{"compound": "B2PAs", "space_group": "I-42d", "method": "r²SCAN", "cell volume V [Å³]": 201.9, "number of atoms in the cell": 16}
{"compound": "B2 NiSi", "space_group": "Pm-3m", "method": "PW91", "cell volume V [Å³]": 23.02, "number of formula units Z": 1}